Computed values

GFN1-xTB (tight binding) predicts that Sn [Imma] (remark: doubtful) has a unit cell volume of 89.72 Å³ and a number of atoms in the cell of 4.
r2SCAN predicts that tetragonal GeMgMn [No. 129] has a unit cell volume (Z = 2) of 105.2 Å³.
SevenNet-0+D3(BJ) (machine-learned potential) predicts that CFN [I4mm] has a unit cell volume of 93.27 Å³ and a number of atoms in the cell of 6.
optPBE-vdW gives rhombohedral Ba2Br6KNa [No. 146] a unit cell volume (hexagonal axes, 30 atoms) of 1196 Å³.